{"formula": "reidite (ZrSiO4)", "sg": "No. 88", "case": "biaxial ε∥ = +1.5%, (110) plane", "xc": "GGA-PBEsol", "remark": "doubtful", "CBM effective mass [m0]": 3.46}
{"formula": "V3O5F", "sg": "No. 2", "xc": "r2SCAN+U", "CBM effective mass [m0]": 3.00}
{"formula": "CsFe(CN)3", "sg": "No. 225", "xc": "r²SCAN", "CBM effective mass [m0]": 2.10}
{"formula": "La3GdZr4O14", "sg": "No. 166", "xc": "r²SCAN", "CBM effective mass [m0]": 4.10}